First-principles data

Compound	Space group	Functional	Result
As3H6O11Tl	C2/m, monoclinic	r2SCAN meta-GGA	formation energy from the elements -1.17 eV per atom
CaIn5Mg2	I4/mmm, tetragonal	r2SCAN meta-GGA	elastic shear modulus 21.4 GPa; E 55.4 GPa; lateral contraction ratio ν 0.29; calculated density 5.65 g cm⁻³; incompressibility K 44.2 GPa; universal anisotropy index A^U 0.14